Calculated properties

Compound, Symmetry, Functional, Result
monoclinic Hg₄SbB₃O₁₀, Cm, PBE, unit cell volume (36 atoms) 556.3 Å³
tetragonal CaSnSe₂, P4/mmm, SevenNet-l3i5 (machine-learned potential), cell volume (4 atoms) 109.0 Å³; volume per atom 27.26 Å³
orthorhombic TlP₄N₇, Pmn2₁, r2SCAN, cell volume (Z = 2) 285.6 Å³; volume per atom 11.90 Å³
orthorhombic Mg₂FeCuSb₂, Pnma, PBE, unit cell volume (Z = 4) 469.2 Å³; volume per atom 19.55 Å³
orthorhombic hafnium digermanide, Immm, r2SCAN, cell volume V 433.4 Å³; number of formula units Z 8; volume per atom 18.06 Å³
hexagonal Ru₇Ag₃, P6̄m2, SevenNet-0 (machine-learned potential), cell volume V (10 atoms) 151.4 Å³
monoclinic CuNiAuIn₂, Cm, PET-OMat-S (machine-learned potential), volume of the conventional unit cell 180.3 Å³; number of formula units Z 2
orthorhombic Pb₂CdSnSe₄, Cmmm, PET-MAD-S 1.6 (machine-learned potential), unit cell volume 439.6 Å³; number of atoms in the cell 16; volume per atom 27.47 Å³